{"compound": "Mn1 Se4 Ti1", "space_group": "No. 12", "method": "r2SCAN+rVV10", "energy above hull [meV/atom]": 26, "cohesive energy [eV/atom]": 4.17, "states at Fermi level [per eV per atom]": 0.28, "unenhanced Sommerfeld coefficient [mJ/(mol K²)]": 3.96, "density [g/cm³]": 5.37}
{"compound": "C15 CaPd2", "method": "r2SCAN", "energy above hull [meV/atom]": 0.0, "cohesive energy [eV/atom]": 4.14, "states at Fermi level [per eV per atom]": 0.55, "unenhanced Sommerfeld coefficient [mJ/(mol K²)]": 3.90, "density [g/cm³]": 7.45}